Calculated properties

- ordered Hf$_{0.5}$Zr$_{0.5}$O$_{2}$ (space group Pc), Y substitutional on Hf complexed with a Sc substitutional on Hf, long-range-ordered alloy: HSE (remark: the host may rearrange around Sc_Hf–Y_Hf(+2); the host may rearrange around Sc_Hf(+1); the host may rearrange around Y_Hf(+1)) binding energy ($\mathrm{Sc_{Hf}}$ (q = +1) + $\mathrm{Y_{Hf}}$ (q = +1) ⇌ ($\mathrm{Sc_{Hf}}$-$\mathrm{Y_{Hf}}$) (q = +2), energy cost of separating the pair) 0.63 eV
- beta-silicon nitride (space group P6$_{3}$/m), Si-on-N antisite complexed with a Ge substitutional on Si: r²SCAN (remark: some electrons of Ge_Si–Si_N(-3) may be the host's own; Ge_Si–Si_N can rearrange into a lower defect) binding energy ($\mathrm{Ge_{Si}}$ (q = -2) + $\mathrm{Si_{N}}$ (q = -1) ⇌ ($\mathrm{Ge_{Si}}$-$\mathrm{Si_{N}}$) (q = -3), energy cost of separating the pair) 0.99 eV
- cubic Sc2O3 (space group Ia-3), Mg on Sc's site next to a vacancy of Sc: PBE0 (remark: Mg_Sc–v_Sc(-4) may not be converged) binding energy ($\mathrm{Mg_{Sc}}$ (q = -1) + $\mathrm{v_{Sc}}$ (q = -3) ⇌ ($\mathrm{Mg_{Sc}}$-$\mathrm{v_{Sc}}$) (q = -4), energy cost of separating the pair) -0.84 eV
- ferroelectric orthorhombic hafnium dioxide, Mg substitutional on Hf complexed with a F substitutional on O: PBE0 binding energy ($\mathrm{F_{O}}$ (q = +1) + $\mathrm{Mg_{Hf}}$ (q = -2) ⇌ ($\mathrm{F_{O}}$-$\mathrm{Mg_{Hf}}$) (q = -1), energy cost of separating the pair) 0.92 eV, binding energy ($\mathrm{F_{O}}$ (q = -1) + $\mathrm{Mg_{Hf}}$ (q = -2) ⇌ ($\mathrm{F_{O}}$-$\mathrm{Mg_{Hf}}$) (q = -3), energy cost of separating the pair) 0.41 eV
- α-quartz SiO2 (space group P3221), C on O's site next to interstitial Na: PBE0 binding energy ($\mathrm{C_{O}}$ (q = -1) + $\mathrm{Na_{i}}$ (q = +1) ⇌ ($\mathrm{C_{O}}$-$\mathrm{Na_{i}}$) (q = 0), energy cost of separating the pair) 1.54 eV, binding energy ($\mathrm{C_{O}}$ (q = -2) + $\mathrm{Na_{i}}$ (q = +1) ⇌ ($\mathrm{C_{O}}$-$\mathrm{Na_{i}}$) (q = -1), energy cost of separating the pair) 2.88 eV
- IGZO (space group P2/m), interstitial F atom complexed with a Si substitutional on Ga, long-range-ordered alloy: HSE (remark: Si_Ga–F_i(+2) can rearrange into a lower defect; Si_Ga–F_i can rearrange into a lower defect; the host may rearrange around Si_Ga–F_i(+2); F_i can rearrange into a lower defect) binding energy (E$_{F}$ at the VBM, energy cost of separating the pair) -0.31 eV
- rhombohedral lanthanum aluminum oxide, interstitial H atom complexed with a F substitutional on O: PBE0 binding energy ($\mathrm{F_{O}}$ (q = +1) + $\mathrm{H_{i}}$ (q = +1) ⇌ ($\mathrm{F_{O}}$-$\mathrm{H_{i}}$) (q = +2), energy cost of separating the pair) -0.07 eV
- 4H-silicon carbide, S substitutional on C complexed with a B substitutional on C: HSE binding energy (E$_{F}$ at the VBM, energy cost of separating the pair) 0.31 eV, binding energy (E$_{F}$ at midgap, energy cost of separating the pair) 1.00 eV, binding energy (E$_{F}$ at the CBM, energy cost of separating the pair) 0.34 eV, binding energy (neutral pair from neutral constituents, energy cost of separating the pair) 2.81 eV
- zinc-blende GaAs (space group F-43m), Sn on Ga's site next to a vacancy of As: HSE (remark: Sn_Ga–v_As(-1) can rearrange into a lower defect; Sn_Ga–v_As can rearrange into a lower defect; v_As can rearrange into a lower defect) binding energy (E$_{F}$ at the CBM, energy cost of separating the pair) 1.43 eV
- bixbyite indium sesquioxide, Zr substitutional on In complexed with a C substitutional on O: HSE binding energy (E$_{F}$ at the CBM, energy cost of separating the pair) -0.25 eV, binding energy (neutral pair from neutral constituents, energy cost of separating the pair) -0.25 eV
- hexagonal boron nitride, C substitutional on N complexed with a Be substitutional on B: HSE binding energy (E$_{F}$ at the VBM, energy cost of separating the pair) 0.60 eV, binding energy (E$_{F}$ at midgap, energy cost of separating the pair) -1.13 eV, binding energy (E$_{F}$ at the CBM, energy cost of separating the pair) -1.84 eV, binding energy (neutral pair from neutral constituents, energy cost of separating the pair) 0.40 eV
- zinc(II) selenide, interstitial H atom complexed with a missing Se atom: r²SCAN binding energy ($\mathrm{v_{Se}}$ (q = 0) + $\mathrm{H_{i}}$ (q = +1) ⇌ ($\mathrm{v_{Se}}$-$\mathrm{H_{i}}$) (q = +1), energy cost of separating the pair) 2.19 eV, binding energy ($\mathrm{v_{Se}}$ (q = 0) + $\mathrm{H_{i}}$ (q = -1) ⇌ ($\mathrm{v_{Se}}$-$\mathrm{H_{i}}$) (q = -1), energy cost of separating the pair) 1.61 eV
- CuAu-I ordered In$_{0.5}$Ga$_{0.5}$As (space group P$\bar{4}$m2), Sn substitutional on In complexed with a C substitutional on As, long-range-ordered alloy: r²SCAN binding energy ($\mathrm{C_{As}}$ (q = -1) + $\mathrm{Sn_{In}}$ (q = +1) ⇌ ($\mathrm{C_{As}}$-$\mathrm{Sn_{In}}$) (q = 0), energy cost of separating the pair) 0.30 eV
- gallium(III) nitride, P substitutional on N complexed with an O substitutional on N: r²SCAN binding energy ($\mathrm{O_{N}}$ (q = +1) + $\mathrm{P_{N}}$ (q = 0) ⇌ ($\mathrm{O_{N}}$-$\mathrm{P_{N}}$) (q = +1), energy cost of separating the pair) 0.06 eV
- monoclinic zirconium oxide (space group P2$_{1}$/c), missing Zr atom complexed with a Nb substitutional on Zr: PBE0 (remark: the host may rearrange around Nb_Zr–v_Zr(0); the host may rearrange around v_Zr(-1); v_Zr can rearrange into a lower defect) binding energy ($\mathrm{Nb_{Zr}}$ (q = +1) + $\mathrm{v_{Zr}}$ (q = -1) ⇌ ($\mathrm{Nb_{Zr}}$-$\mathrm{v_{Zr}}$) (q = 0), energy cost of separating the pair) 0.57 eV
- β-Ga2O3 (space group C2/m), Be on Ga's site next to N on O's site: r²SCAN (remark: the host may rearrange around Be_Ga–N_O(+3)) binding energy ($\mathrm{Be_{Ga}}$ (q = 0) + $\mathrm{N_{O}}$ (q = +3) ⇌ ($\mathrm{Be_{Ga}}$-$\mathrm{N_{O}}$) (q = +3), energy cost of separating the pair) 1.94 eV
- molybdenite (molybdenum(IV) sulfide) (space group P6$_{3}$/mmc), W substitutional on Mo complexed with a P substitutional on S: r²SCAN binding energy ($\mathrm{P_{S}}$ (q = -1) + $\mathrm{W_{Mo}}$ (q = 0) ⇌ ($\mathrm{P_{S}}$-$\mathrm{W_{Mo}}$) (q = -1), energy cost of separating the pair) -0.03 eV
- zinc(II) oxide, interstitial H atom complexed with an Ag substitutional on Zn: HSE binding energy (E$_{F}$ at the VBM, energy cost of separating the pair) 0.36 eV, binding energy (E$_{F}$ at midgap, energy cost of separating the pair) 1.19 eV, binding energy (E$_{F}$ at the CBM, energy cost of separating the pair) 1.19 eV, binding energy (neutral pair from neutral constituents, energy cost of separating the pair) 2.58 eV
- rutile stannic oxide, Nb substitutional on Sn complexed with a N substitutional on O: HSE binding energy ($\mathrm{N_{O}}$ (q = 0) + $\mathrm{Nb_{Sn}}$ (q = +1) ⇌ ($\mathrm{N_{O}}$-$\mathrm{Nb_{Sn}}$) (q = +1), energy cost of separating the pair) -0.15 eV, binding energy ($\mathrm{N_{O}}$ (q = -1) + $\mathrm{Nb_{Sn}}$ (q = +1) ⇌ ($\mathrm{N_{O}}$-$\mathrm{Nb_{Sn}}$) (q = 0), energy cost of separating the pair) 0.94 eV
- zinc-blende ZnS (space group F-43m), vacancy of S next to a vacancy of S: r²SCAN binding energy ($\mathrm{v_{S}}$ (q = +2) + $\mathrm{v_{S}}$ (q = +2) ⇌ ($\mathrm{v_{S}}$-$\mathrm{v_{S}}$) (q = +4), energy cost of separating the pair) -1.60 eV, binding energy ($\mathrm{v_{S}}$ (q = 0) + $\mathrm{v_{S}}$ (q = +2) ⇌ ($\mathrm{v_{S}}$-$\mathrm{v_{S}}$) (q = +2), energy cost of separating the pair) 0.42 eV, binding energy ($\mathrm{v_{S}}$ (q = 0) + $\mathrm{v_{S}}$ (q = 0) ⇌ ($\mathrm{v_{S}}$-$\mathrm{v_{S}}$) (q = 0), energy cost of separating the pair) 0.39 eV, binding energy ($\mathrm{v_{S}}$ (q = -1) + $\mathrm{v_{S}}$ (q = -1) ⇌ ($\mathrm{v_{S}}$-$\mathrm{v_{S}}$) (q = -2), energy cost of separating the pair) 0.78 eV
- C (space group Fd-3m), Sn on C's site next to interstitial C: HSE (remark: Sn_C–C_i(+1) may not be converged) binding energy ($\mathrm{Sn_{C}}$ (q = 0) + $\mathrm{C_{i}}$ (q = +1) ⇌ ($\mathrm{Sn_{C}}$-$\mathrm{C_{i}}$) (q = +1), energy cost of separating the pair) 2.13 eV
- A-lanthanum(III) oxide, missing La atom complexed with a N substitutional on O: HSE binding energy (E$_{F}$ at the CBM, energy cost of separating the pair) -0.71 eV
- magnesia, missing O atom complexed with a Sc substitutional on Mg: HSE binding energy (E$_{F}$ at the VBM, energy cost of separating the pair) -1.28 eV, binding energy (E$_{F}$ at midgap, energy cost of separating the pair) -0.52 eV, binding energy (E$_{F}$ at the CBM, energy cost of separating the pair) 0.54 eV, binding energy (neutral pair from neutral constituents, energy cost of separating the pair) 0.54 eV
- c-boron arsenide, missing As atom complexed with a Be substitutional on B: r²SCAN (remark: Be_B–v_As(-1) can rearrange into a lower defect; Be_B–v_As can rearrange into a lower defect; v_As(0) can rearrange into a lower defect) binding energy ($\mathrm{Be_{B}}$ (q = -1) + $\mathrm{v_{As}}$ (q = 0) ⇌ ($\mathrm{Be_{B}}$-$\mathrm{v_{As}}$) (q = -1), energy cost of separating the pair) 1.09 eV
- 2H-tungsten disulphide (space group P6$_{3}$/mmc), O substitutional on S complexed with a C substitutional on S: HSE (remark: C_S–O_S(0) has its parts in two layers) binding energy ($\mathrm{C_{S}}$ (q = 0) + $\mathrm{O_{S}}$ (q = 0) ⇌ ($\mathrm{C_{S}}$-$\mathrm{O_{S}}$) (q = 0), energy cost of separating the pair) 0.00 eV
- alpha-quartz germanium oxide, Hf substitutional on Ge complexed with a F substitutional on O: r²SCAN (remark: F_O–Hf_Ge(-1) has rearranged away from the named sites) binding energy ($\mathrm{F_{O}}$ (q = -1) + $\mathrm{Hf_{Ge}}$ (q = 0) ⇌ ($\mathrm{F_{O}}$-$\mathrm{Hf_{Ge}}$) (q = -1), energy cost of separating the pair) 0.44 eV